DFT results

crystal & space group & functional & result & experiment \\
\hline
monoclinic Sc$_{6}$Sb$_{3}$As$_{2}$Se & C2/m, No. 12 & r2SCAN meta-GGA & energy above the ground-state hull 27 meV/atom; cohesion energy 4.74 eV per atom; density of states at the Fermi energy 0.23 per eV per atom; band value of the electronic specific heat coefficient 6.5 mJ/(mol K²); volumetric mass density 5.23 g cm⁻³; spin-orbit-corrected formation energy per atom -1.397 eV per atom & - \\
trigonal Ga$_{6}$Ti$_{10}$N & P$\bar{3}$1m, No. 162 & r2SCAN meta-GGA & S$_{vib}$(50 K) 29 J/(mol K); S$_{vib}$(100 K) 124 J/(mol K); S$_{vib}$(200 K) 321 J/(mol K); S$_{vib}$(298 K) 468 J/(mol K); S$_{vib}$(600 K) 748 J/(mol K); S$_{vib}$(1000 K) 960 J/(mol K) & - \\
tetragonal AuCuSrSi$_{2}$ & I$\bar{4}$m2, No. 119 & r2SCAN meta-GGA & energy above the ground-state hull 34 meV/atom; cohesion energy 4.14 eV per atom; density of states at the Fermi energy 0.30 per eV per atom; band value of the electronic specific heat coefficient 3.50 mJ/(mol K²); volumetric mass density 7.23 g cm⁻³; spin-orbit-corrected formation energy per atom -0.466 eV per atom & - \\
hexagonal CuScY & P$\bar{6}$2m, No. 189 & r2SCAN meta-GGA & energy above the ground-state hull 10 meV/atom; cohesion energy 4.19 eV per atom; density of states at the Fermi energy 0.55 per eV per atom; band value of the electronic specific heat coefficient 3.93 mJ/(mol K²); volumetric mass density 4.90 g cm⁻³ & - \\
LiCl & P63mc & r2SCAN meta-GGA & S$_{vib}$(50 K) 6.0 J/(mol K); S$_{vib}$(100 K) 18.0 J/(mol K); S$_{vib}$(200 K) 40.0 J/(mol K); S$_{vib}$(298 K) 56.6 J/(mol K); S$_{vib}$(600 K) 89.0 J/(mol K); S$_{vib}$(1000 K) 114.0 J/(mol K) & LiCl (cubic, Fm-3m): standard entropy = 59.3 J/(mol K) (298 K) \\
orthorhombic Ti$_{2}$SnCaO$_{6}$ & Amm2, No. 38 & DFT (PBEsol) & lowest zone-centre optic mode frequency (negative when imaginary) 98.45 cm^-1; average electronic part of the relative permittivity 5.737; mean linear expansion coefficient α at 300 K 7.131 ×10⁻⁶ K⁻¹; Grüneisen parameter at 300 K 0.612; C$_{P}$(T = 300 K) 196.9 J/(mol K); S_298.15 204.6 J/(mol K) & - \\
Sc4Au5Zn & P4/mmm & r2SCAN meta-GGA & energy above the ground-state hull 53 meV/atom; cohesion energy 4.22 eV per atom; density of states at the Fermi energy 0.48 per eV per atom; band value of the electronic specific heat coefficient 11.2 mJ/(mol K²); volumetric mass density 10.96 g cm⁻³; spin-orbit-corrected formation energy per atom -0.779 eV per atom & - \\
rhombohedral RhMn$_{2}$N & R$\bar{3}$m, No. 166 & r2SCAN meta-GGA & energy above the ground-state hull 44 meV/atom; cohesion energy 4.63 eV per atom; density of states at the Fermi energy 0.51 per eV per atom; band value of the electronic specific heat coefficient 4.76 mJ/(mol K²); volumetric mass density 8.13 g cm⁻³ & - \\
trigonal ordered KHgSb$_{0.5}$As$_{0.5}$ & P3m1, No. 156 & r2SCAN+rVV10 & energy above the ground-state hull 18 meV/atom; cohesion energy 1.96 eV per atom; density of states at the Fermi energy 0.07 per eV per atom; band value of the electronic specific heat coefficient 0.48 mJ/(mol K²); volumetric mass density 5.99 g cm⁻³; spin-orbit-corrected formation energy per atom -0.453 eV per atom & - \\
RbAg2IrCl8 & P-1 & r2SCAN+rVV10 & energy above the ground-state hull 45 meV/atom; cohesion energy 3.04 eV per atom; density of states at the Fermi energy 0.44 per eV per atom; band value of the electronic specific heat coefficient 12.4 mJ/(mol K²); volumetric mass density 4.34 g cm⁻³; spin-orbit-corrected formation energy per atom -0.943 eV per atom & - \\
tetragonal SnV$_{2}$ & I4/mmm, No. 139 & DFT (PBEsol) & S_298.15 85.29 J/(mol K) & - \\
tetragonal Mo$_{6}$Ta & I4/mmm, No. 139 & r2SCAN meta-GGA & energy above the ground-state hull 0.0 meV/atom; cohesion energy 6.05 eV per atom; density of states at the Fermi energy 0.39 per eV per atom; band value of the electronic specific heat coefficient 6.37 mJ/(mol K²); volumetric mass density 11.27 g cm⁻³; spin-orbit-corrected formation energy per atom -0.085 eV per atom & - \\